First-principles data

HISS predicts that VGeO4 (I-4) has a cell volume V of 222.7 Å³, a number of atoms in the cell of 12 and a volume per atom of 18.56 Å³. DFT-HSE06 predicts that Zr2InN MAX phase has a volume of the conventional unit cell (Z = 2) of 138.5 Å³. rVV10 gives K2HfI6 (R-3) a volume of the unit cell (hexagonal axes) of 1102 Å³ and a number of atoms in the cell of 27. DFT-HSE06 gives anti-Ruddlesden-Popper Ba4Bi2O a unit cell volume (14 atoms) of 523.2 Å³.